DFT results

| crystal | space group | system | functional | remark | E_form (E_F at midgap) [eV] |
|---|---|---|---|---|---|
| rhombohedral yttrium iridium oxide (Y3IrO6) | R-3, No. 148 | O interstitial, in the growth that favours it most | r2SCAN with HSE06 band edges | further charges may be stable | -0.25 |
| monoclinic TeSe5 | C2, No. 5 | Cl atom occupying a Se lattice site, site 4c at 0.11 0.62 0.82, in the growth that favours it most | r2SCAN+rVV10 with HSE06 band edges | - | 1.26 |
| 2H-tungsten(IV) selenide | P63/mmc, No. 194 | N in an interstitial position, in the growth that favours it most | r2SCAN+rVV10 with HSE06 band edges | - | 3.26 |
| monoclinic Zr(PO4)F | C2/c, No. 15 | H in an interstitial position, in the growth that favours it most | r2SCAN with HSE06 band edges | - | 0.66 |